Simulation summary

ErFe3B4O12 in R32 was studied in r2SCAN+U, where its volume of the conventional unit cell (hexagonal axes) equals 594.6 Å³, its number of atoms in the cell equals 60 and its volume per atom equals 9.910 Å³.
Within HISS, IrLi4O4 in I4/m (remark: not the ground state) is found to have a cell volume V of 187.4 Å³ and a number of formula units Z of 2.
SnHfSr2O6 in I4/m was studied in MACE-MPA-0 (machine-learned potential), where its unit cell volume (Z = 2) equals 275.4 Å³.
Within r²SCAN, NbMnBa2S6 in Fm-3m is found to have a conventional cell volume of 916.0 Å³, a number of formula units Z of 4 and a volume per atom of 22.90 Å³.
Within r²SCAN, AgTi3 in P4/mmm is found to have a unit-cell volume of 68.31 Å³ and a number of formula units Z of 1.
C11H9N5O8 in Cc was studied in r2SCAN+rVV10, where its cell volume V equals 1229 Å³ and its number of atoms in the cell equals 132.
Within PBEsol, AlInO3 in Pm-3m is found to have a unit cell volume of 49.73 Å³, a number of atoms in the cell of 5 and a volume per atom of 9.945 Å³.
MoW3O12 in Pmm2 was studied in r²SCAN, where its cell volume V (16 atoms) equals 223.8 Å³ and its volume per atom equals 13.99 Å³.